At the r2SCAN+SOC level, tetragonal Sc5As4S (I4/mmm) (remark: doubtful: it includes the strain energy of another functional's geometry) shows a formation energy of -1.74 eV per atom.

According to HSE06, orthorhombic Sr2AuCu (Amm2) has a computed band gap of 0.00 eV.

At the r²SCAN level, BaPtAl3 (I4mm) shows a plasma frequency of 4.75 eV, a rms Fermi velocity of 6.27 ×10⁵ m/s, a resistivity times mean free path of 14.3 ×10⁻¹⁶ Ω m², a lowest plasma frequency of 4.05 eV, a highest plasma frequency of 5.06 eV and a resistivity times mean free path along best axis of 12.3 ×10⁻¹⁶ Ω m².

According to LDA, TiSe (P63/mmc) has a lowest optical phonon at the zone centre (negative if imaginary) of 177.9 cm⁻¹.

At the r²SCAN level, triclinic Ra3Si2B6O16 (P-1) shows a volume of 12.0 Å³ per atom.

According to r²SCAN, tetragonal YbCu2Si2 (I4/mmm) has a states at Fermi level with spin-orbit coupling of 0.89 per eV per atom.

According to r²SCAN, monoclinic Au2P3 (C2/m) has an elastic constant (C46) of 1.6 GPa.

At the SG4 level, CsRbLi2Te2 (P4mm) shows a computed band gap of 2.26 eV.